[DFT (PBE)] FeCoNi2B4 [Pm]: cell volume = 63.38 Å³, number of atoms in the cell = 8, volume per atom = 7.923 Å³
[DFT (PBE)] orthorhombic Ta-Mo compound TaMo3 [Cmmm, #65]: cell volume = 131.2 Å³, number of atoms in the cell = 8
[DFT (r2SCAN)] rock-salt tantalum(III) nitride: cell volume (8 atoms) = 84.97 Å³, volume per atom = 10.62 Å³
[DFT (r2SCAN)] monoclinic zinc beryllium sulfide ZnBe2S3 [Cc, #9]: cell volume = 383.8 Å³, number of atoms in the cell = 24, volume per atom = 15.99 Å³
[DFT (PBEsol)] tetragonal AgLi5O2S [P4/mmm, #123]: cell volume (9 atoms) = 116.1 Å³
[r2SCAN+rVV10] tetragonal barium manganese oxide Ba2MnO4 [I4/mmm, #139] (remark: not the ground state): cell volume (14 atoms) = 202.0 Å³
[vdW-DF-cx] cubic Pd-Au-Li compound Pd2AuLi [Fm-3m, #225]: cell volume = 241.1 Å³, number of atoms in the cell = 16
[r2SCAN+rVV10] triclinic MgSO3·5H2O [P1, #1]: cell volume = 186.2 Å³, number of formula units Z = 1
[DFT (r2SCAN)] orthorhombic Ni-Ag-In compound NiAgIn [Cmcm, #63]: cell volume = 192.4 Å³, number of atoms in the cell = 12
[RPBE] Co2MnGe [Fm-3m]: cell volume = 193.1 Å³, number of atoms in the cell = 16, volume per atom = 12.07 Å³
[r2SCAN+rVV10] SnGeTe2 [Cm]: cell volume (8 atoms) = 237.1 Å³, volume per atom = 29.64 Å³
[PBE+D3(BJ)] monoclinic Al3As2Ga3Sb4 [Cm, #8]: cell volume = 653.1 Å³, number of formula units Z = 2